DFT results

Within r2SCAN with spin–orbit coupling, electrons in the conduction band of spinel MgY2S4 is found to have a highest power factor over relaxation time (with a coefficient of at least 100 microvolt per K, 300 K) of 2.7 ×10¹⁰ W/(m K² s), a highest power factor over relaxation time (with a coefficient of at least 100 microvolt per K, 600 K) of 7.5 ×10¹⁰ W/(m K² s) and a highest power factor over relaxation time (with a coefficient of at least 100 microvolt per K, 900 K) of 25 ×10¹⁰ W/(m K² s).
Electrons in the conduction band of talc-1A (Mg3Si4O12H2) was studied in r2SCAN with spin–orbit coupling, where its highest power factor over relaxation time (300 K) equals 2.9 ×10¹⁰ W/(m K² s), its highest power factor over relaxation time (600 K) equals 8.2 ×10¹⁰ W/(m K² s) and its highest power factor over relaxation time (900 K) equals 15 ×10¹⁰ W/(m K² s).
Mobile holes (h⁺) in tetragonal In2CdSe4 in #121 was studied in HSE06 with spin–orbit coupling, where its highest power factor over relaxation time (with a coefficient of at least 100 microvolt per K, 300 K) equals 7.7 ×10¹⁰ W/(m K² s) and its highest power factor over relaxation time (with a coefficient of at least 100 microvolt per K, 600 K) equals 26 ×10¹⁰ W/(m K² s).
Within HSE06 with spin–orbit coupling, mobile holes (h⁺) in double half-Heusler InNi2Ti2Sb is found to have a highest power factor over relaxation time (300 K) of 24 ×10¹⁰ W/(m K² s), a highest power factor over relaxation time (600 K) of 48 ×10¹⁰ W/(m K² s) and a highest power factor over relaxation time (900 K) of 60 ×10¹⁰ W/(m K² s).
Within HSE06 with spin–orbit coupling, electrons in the conduction band of tetragonal SnSrF4 in #129 is found to have a highest power factor over relaxation time (300 K) of 13 ×10¹⁰ W/(m K² s), a highest power factor over relaxation time (600 K) of 25 ×10¹⁰ W/(m K² s) and a highest power factor over relaxation time (900 K) of 37 ×10¹⁰ W/(m K² s).
Within r2SCAN with spin–orbit coupling, holes in BaCa(SO4)2 in P-3m1 is found to have a highest power factor over relaxation time (300 K) of 10 ×10¹⁰ W/(m K² s), a highest power factor over relaxation time (600 K) of 19 ×10¹⁰ W/(m K² s) and a highest power factor over relaxation time (900 K) of 23 ×10¹⁰ W/(m K² s).
Within HSE06 with spin–orbit coupling, electrons in the conduction band of trigonal WAlYO6 in #163 is found to have a highest power factor over relaxation time (with a coefficient of at least 100 microvolt per K, 300 K) of 4.7 ×10¹⁰ W/(m K² s).
Within r2SCAN with spin–orbit coupling, electrons in BaGe2O5 in Cmce is found to have a highest power factor over relaxation time (300 K) of 2.4 ×10¹⁰ W/(m K² s), a highest power factor over relaxation time (600 K) of 7.1 ×10¹⁰ W/(m K² s) and a highest power factor over relaxation time (900 K) of 12 ×10¹⁰ W/(m K² s).